Simulation summary

Compound, Symmetry, System, measured, Method, Remark, Result
Ti3InN, Pm-3m, "neutral indium vacancy (VIn), In-rich regime", -, r2SCAN, -, formation energy of the unrelaxed defect 3.18 eV
ZnGa2Se4 (001) (I-4)/BaTe3 (001) (P-421m) junction, -, -, -, r2SCAN+rVV10, -, minimum atom–atom distance between film and substrate 2.57 Å; interface dipole barrier 0.33 eV
Cs2RbPdO2, Pnnm, -, -, r2SCAN+rVV10, -, net spin moment 0.00 μB/atom
F-43m InP(110) on F-43m CdS(110), -, -, the interface of CdS with InP: conduction band offset = 0.56 eV (InP's edge is the higher), HSE06, this method missed its lab check, barrier height for electrons going from CdS to InP 0.20 eV
Ca2Be(SeO4)F4, I-4m2, -, -, r2SCAN, -, incompressibility 80 GPa
Ni5AsTe2, I4/mmm, "sheet, number of layers: 1", -, r2SCAN+D3(BJ), -, energy of cleavage 0.59 J/m2
tetragonal CsO2, I4/mmm, +2.4% equibiaxial strain in (001), -, LAK, "doubtful: the average over energy may be far from the value at the Fermi level itself, and can even change the other way", N(E) within ~0.2 eV of EF 2.301 states/eV per atom
Sr2Cu2Sn, Immm, -, -, r2SCAN, -, reflectance (λ = 450 nm) 46 %; reflectance (λ = 550 nm) 59 %; reflectance (λ = 633 nm) 61 %; reflectance (λ = 650 nm) 61 %
CsRb2CuO2, I4/mmm, -, -, r2SCAN+rVV10, -, energy offset between the first and second valence bands 0.00 eV
Ag2PbO2, C2/c, -, -, r2SCAN, -, Ag RMS displacement per axis at 298 K 0.135 Å; Pb RMS displacement per axis at 298 K 0.118 Å; O RMS displacement per axis at 298 K 0.123 Å
Nb5Se4 (110) (I4/m) on top of InSbS3 (001) (Pnma), -, -, -, r2SCAN+rVV10 with HSE06 band edges, this method failed a lab check: a barrier's change between two metals on one substrate, Schottky barrier Φn -0.0211 eV; Schottky barrier Φp 2.17 eV
NbFe2Ni5, I4/mmm, -, -, PET-OMat-S (machine-learned potential), -, heat of formation -0.03 eV/atom
AgAu2Te4, I41/a, -, -, r2SCAN+rVV10, -, heat of formation -0.02 eV/atom
Mn6RhPt, P4/mmm, -, -, r2SCAN, -, mass density 9.18 g cm⁻³; E_compound − E_competing phases 14 meV per atom; E_coh 4.20 eV/atom; DOS at the Fermi level 0.38 per eV per atom
Au2F, C2, -, -, r2SCAN, -, average QTAIM charge of Au 0.32 e; average QTAIM charge of F -0.65 e
La4SiTe2Se, P2/m, -, -, r2SCAN+rVV10, "metallic, and in good metals electrons carry most of the heat", K/μ 1.82; compressional wave velocity 4.24 km s⁻¹; speed of sound (transverse waves) 2.39 km s⁻¹; mean sound velocity vm 2.66 km s⁻¹; Debye temperature 250 K; minimal lattice thermal conductivity (k_min) 0.50 W m-1 K-1
Cd3Zn2Se3STe, Cm, -, -, Stillinger-Weber (force field), -, minimum optical phonon frequency ω_min at the Γ point (imaginary modes negative) 59.86 cm^-1
Pt2S3Se, -, "P substituting for S (site 3 of 3) in a sheet, 1 in 18", -, r2SCAN, -, length of lattice vector a 3.588 Å; unit-cell edge length b 6.214 Å; vertical distance between the top and bottom atoms 2.628 Å; average distance from the dopant site to its 3 nearest neighbors 2.328 Å; change in the in-plane area per atom 0.596 %
Ag2S, P212121, -, -, r2SCAN, -, incompressibility 60 GPa
HfV2Ga4, I4/mmm, -, -, r2SCAN, -, average vibrational frequency of the hafnium atoms 109 cm^-1; average vibrational frequency of the vanadium atoms 239 cm^-1; average vibrational frequency of the gallium atoms 177 cm^-1
Hf2Pd3Zn, C2/m, -, -, r2SCAN, -, mass density 12.14 g cm⁻³; E_coh 5.07 eV/atom; DOS at the Fermi level 0.554 per eV per atom
Na2Zn2O3, P43212, -, -, HSE06, -, calculated minimum vertical gap between the valence and conduction bands 2.94 eV
baddeleyite-type TiO2, P21/c, -, -, PBEsol+DMFT, -, largest screened d-shell local moment in the paramagnetic phase 0.000 Bohr magnetons; max. instantaneous d moment 1.162 Bohr magnetons
Dy3Si2O6Cl5, C2/m, -, -, r2SCAN, -, mean atoms-in-molecules (AIM) basin volume for Dy 14.5 Å3; mean atoms-in-molecules (AIM) basin volume for Si 2.7 Å3; mean atoms-in-molecules (AIM) basin volume for O 15.9 Å3; mean atoms-in-molecules (AIM) basin volume for Cl 31.8 Å3